First-principles data

Ga2TeSe2 (#109) by r²SCAN+rVV10 -> volume of the conventional unit cell (Z = 4) 566.6 Å³
inverse Heusler Fe2CoGe by r²SCAN -> volume of the conventional unit cell (16 atoms) 184.3 Å³